We ran PBEsol + spin-orbit coupling on orthorhombic lanthanum platinum silicide (LaPtSi2) in Cmcm and found that its SC gap is 0.024 meV, its London penetration depth λL is 55 nm, its coherence length ξ is 3800 nm, its γ (with electron-phonon mass enhancement) is 4.6 mJ/(K² mol of formula units), its spin-summed Fermi-level DOS is 0.36 per eV per atom and its ħω_p is 4.2 eV.